C10H8CaCuO11 (space group #15) by r²SCAN+rVV10 => J_s 0.036 T
Cl6Eu2Rb (space group #162) by r²SCAN+rVV10 => J_s 0.50 T, P(E_F) 100 %
Tl3Mn2CrSe6 (space group C2/m) by DFT-r2SCAN => J_s 0.46 T, P(E_F) 88 %
FeRh4VZn2 (space group #123) by DFT-r2SCAN => J_s 0.55 T, P(E_F) 78 %